Computed values

HSE06 gives a Sb dopant on a Te site (Sb_Te) in Cs₂Te₂ (Pbam, no. 55) a transition level ε(0/+) measured from the VBM of 0.00 eV, a donor ionization energy (0/+) of 1.83 eV, an acceptor ionization energy (-/0) of 0.87 eV and a transition level ε(-/0) measured down from the CBM of 0.96 eV.
PBEsol predicts that a Ru dopant on a Ta site (Ru_Ta) in α-strontium metatantalate (1 in 8) has a net magnetic moment of the simulation cell (spin only) of 3 Bohr magnetons and a maximum local spin moment of 1.562 Bohr magnetons.
r2SCAN gives NaPu₂F₇ (R3̄m, no. 166) a shortest Pu–F bond length of 2.21 Å and a shortest Na–F bond length of 2.49 Å.
r2SCAN+rVV10 predicts that In(TeO₃)Cl (P2₁/c, no. 14) has a largest phonon frequency in the Brillouin zone of 803 cm⁻¹, a highest long-wavelength LO phonon frequency ωLO of 803 cm⁻¹, a DOS-weighted average phonon frequency ωav of 299 cm⁻¹, a Debye characteristic temperature from the first moment of the phonon spectrum of 574 K, a widest phononic band gap of 77 cm⁻¹ and a zero-point vibrational energy of 55.6 meV per atom.
r2SCAN + SOC predicts that hole-type charge carriers in Ba₂InO₃Cl (P4/nmm, no. 129) has a maximum power factor per unit relaxation time (PF/τ) at 300 K of 7.4 ×10¹⁰ W/(m K² s), a maximum power factor per unit relaxation time (PF/τ) at 600 K of 13 ×10¹⁰ W/(m K² s) and a maximum power factor per unit relaxation time (PF/τ) at 900 K of 22 ×10¹⁰ W/(m K² s).
r2SCAN predicts that Mg5Pt3 (C2/m) has a bulk resistivity times mean free path along the axis where the product is largest of 18.5 ×10⁻¹⁶ Ω m².
PBEsol gives La₂Zr₂Se₇ (Fd3̄m, no. 227) a cell volume per atom of 27.6 A^3/atom.
r2SCAN predicts that NbRhPd₂ (P4/mmm, no. 123) has an average Bader charge of Nb of 1.49 e, an average Bader charge of Rh of -0.53 e and an average Bader charge of Pd of -0.48 e.
HSE06 predicts that RhGa₂ (I4/mcm, no. 140) (remark: doubtful) has a cell volume per atom of 16.9 A^3/atom.
r2SCAN predicts that LaIr4Zn (P-6m2) has an avg. Bader vol. (La) of 19.5 Å3, an avg. Bader vol. (Ir) of 18.6 Å3 and an avg. Bader vol. (Zn) of 11.4 Å3.
r2SCAN gives ScHfZrCu (P4mm, no. 99) an imaginary part of the interband dielectric function at 3 eV of 13 and an imaginary part of the interband dielectric function at 5 eV of 8.2.
r2SCAN with HSE06 band edges gives interstitial S (Sᵢ) in orthorhombic perovskite calcium hafnium sulfide (in the growth that favours it most) (remark: further charges may be stable) a midgap formation energy of 1.47 eV.
r2SCAN+rVV10 gives calcium hexafluoroarsenate (P4̄m2, no. 115) (remark: has imaginary modes; without LO-TO splitting) an ω_max(Γ) of 770 cm⁻¹.
r2SCAN + SOC gives CuGeIrS₄ (Imma, no. 74) (remark: The undoped crystal's own electrons and holes change the coefficient by 10 μV/K or more up to 10¹⁹ per cm³ at 900 K, and the second set's often at heavier doping and lower temperature too. Those values, of which some even have their sign reversed, hang on the gap, and on giving electrons and holes the same relaxation time. r2SCAN usually makes a gap too narrow. HSE06 gives these bands a gap of 1.37 eV) a Seebeck coefficient S of the undoped material at 600 K of -201 μV/K and a Seebeck coefficient S of the undoped material at 900 K of -218 μV/K.
r2SCAN predicts that SrDy₂O₄ (Pnma, no. 62) has a square root of the a-axis mean-square displacement of O at 298 K of 0.087 Å, a b-axis RMS displacement of O at 298 K of 0.074 Å and an rms displacement of O along c at 298 K of 0.081 Å.
r2SCAN+rVV10 gives TlBiSnTe₃ (P2₁/m, no. 11) an average Bader charge of Tl of 0.47 e, an average Bader charge of Bi of 0.82 e, an average Bader charge of Sn of 0.50 e and an average Bader charge of Te of -0.60 e.